Computed values

Q: What does HSE06+D3(BJ) give for Y3C2 [R-3m]?
A: The volume of the unit cell (hexagonal axes, 15 atoms) is 306.2 Å³ and the volume per atom is 20.42 Å³.

Task: estimate the r2SCAN+rVV10 result for KBO2 (potassium metaborate) [R-3c].
Answer: unit cell volume (hexagonal axes) 989.3 Å³, number of formula units Z 18 and volume per atom 13.74 Å³

Task: estimate the r²SCAN result for AlNi6Cu [P4/mmm].
Answer: cell volume V (8 atoms) 86.75 Å³

Task: estimate the PET-OMat-S (machine-learned potential) result for NbWAl [P-6m2].
Answer: conventional cell volume (Z = 1) 50.94 Å³ and volume per atom 16.98 Å³

Task: estimate the HSE result for PbSnZnSe3 [I4mm].
Answer: cell volume V (12 atoms) 315.8 Å³

Task: estimate the r2SCAN+SOC result for Zr4PdLi [P4/mmm].
Answer: unit-cell volume (6 atoms) 124.0 Å³

Q: What does r2SCAN+rVV10 give for ScOF (scandium oxide fluoride) [P4/mmm]?
A: The unit-cell volume is 36.45 Å³ and the number of atoms in the cell is 3.

Q: What does r2SCAN+rVV10 give for KPdCl3 [C2/m]?
A: The unit cell volume is 574.0 Å³, the number of atoms in the cell is 20 and the volume per atom is 28.70 Å³.

Q: What does GGA-PBE give for SnGe3O8 [Immm]?
A: The cell volume V (24 atoms) is 251.0 Å³ and the volume per atom is 10.46 Å³.

Task: estimate the GGA-PBE result for BiTiAl2O6 [R3].
Answer: cell volume (hexagonal axes) 319.2 Å³ and number of atoms in the cell 30

Q: What does r2SCAN+rVV10 give for Y3Ni4Sn4 [Immm]?
A: The cell volume is 426.9 Å³ and the number of formula units Z is 2.

Q: What does GGA-PBE give for Cs3GdCl6 [P-31c]?
A: The unit cell volume is 904.8 Å³ and the number of formula units Z is 2.

Task: estimate the PET-OMat-S (machine-learned potential) result for CuAlSnSe4 [I-4].
Answer: cell volume 361.4 Å³ and number of formula units Z 2

Q: What does r²SCAN give for Sc8Ti10N21 [Cm]?
A: The cell volume V (Z = 2) is 854.9 Å³.

Task: estimate the GGA-PBEsol result for NaRb2TeF [P4/mmm].
Answer: unit cell volume (Z = 1) 146.7 Å³

Q: What does GGA-PBEsol give for SrMg3SiN4 [I41/a]?
A: The cell volume is 1796 Å³ and the number of formula units Z is 16.

Task: estimate the r²SCAN result for NbV2Sn [Ama2].
Answer: cell volume V 267.4 Å³, number of formula units Z 4 and volume per atom 16.71 Å³

Q: What does PET-OMAD-S (machine-learned potential) give for B1 rubidium bromide?
A: The conventional cell volume is 320.7 Å³ and the number of formula units Z is 4.

Q: What does PET-OMat-S (machine-learned potential) give for Sc3Zr3VBi2 [P-62m]?
A: The unit cell volume is 206.6 Å³ and the number of atoms in the cell is 9.

Task: estimate the PET-OMat-S (machine-learned potential) result for HfZr3Se8 [Cmmm] (remark: doubtful: it relaxed to a cell whose proportions differ from the given one's by over 8%).
Answer: unit cell volume 571.5 Å³, number of atoms in the cell 24 and volume per atom 23.81 Å³

Q: What does r²SCAN give for Bi3PS2 [Immm]?
A: The conventional cell volume is 304.5 Å³ and the number of atoms in the cell is 12.

Q: What does DFT-LDA give for CsI (caesium iodide) [P63/mmc]?
A: The cell volume V is 206.0 Å³ and the number of atoms in the cell is 4.

Q: What does r2SCAN+rVV10 give for BeAl2Ge2As4 [P21/c]?
A: The volume of the unit cell (Z = 4) is 769.3 Å³.

Q: What does vdW-DF3-opt1 give for CoPd2NiSi4 [Pm]?
A: The conventional cell volume is 106.4 Å³ and the number of formula units Z is 1.

Task: estimate the r2SCAN+rVV10 result for BaCaSi [F-43m].
Answer: unit-cell volume 440.0 Å³ and number of atoms in the cell 12

Task: estimate the r²SCAN result for MgTa2O6 [C2/m].
Answer: cell volume (Z = 2) 222.8 Å³

Task: estimate the GGA-PBE result for AgTaP2 [R-3m].
Answer: cell volume (hexagonal axes, 12 atoms) 210.2 Å³ and volume per atom 17.52 Å³

Q: What does CHGNet 0.3.0 (machine-learned potential) give for CrPtO2 [C2/m] (remark: doubtful)?
A: The conventional cell volume (8 atoms) is 93.80 Å³ and the volume per atom is 11.72 Å³.

Task: estimate the MACE-MPA-0+D3(BJ) (machine-learned potential) result for Mo3WSe8 [Pm].
Answer: volume of the conventional unit cell 243.7 Å³ and number of formula units Z 1

Task: estimate the GGA-PBEsol result for Ba4Hf3TiO12 [Amm2].
Answer: unit-cell volume 557.4 Å³ and number of atoms in the cell 40

Q: What does DFT-LDA give for ClF (chlorine monofluoride) [P21/c] (remark: doubtful: it relaxed to a cell whose proportions differ from the given one's by over 8%)?
A: The volume of the unit cell (8 atoms) is 128.7 Å³.

Q: What does r²SCAN give for Y4Pt9Al27 [C2/m]?
A: The unit cell volume is 1382 Å³ and the number of formula units Z is 2.